Simulation summary

Crystal	Symmetry	Method	Result
ThCr2Si2-type SrCo2Si2	I4/mmm	DFT (r2SCAN)	lowest optical-branch frequency at the BZ center (negative for an imaginary mode) 153.4 cm^-1
monoclinic Cu2RhSeS2	C2/m	DFT (r2SCAN)	ρ × λ (worst axis) 130 ×10⁻¹⁶ Ω m²